[PET-OMat-S (machine-learned potential)] Al4 P1 Sb3 (R3m, no. 160): unit cell volume (hexagonal axes) = 665.6 Å³, number of atoms in the cell = 24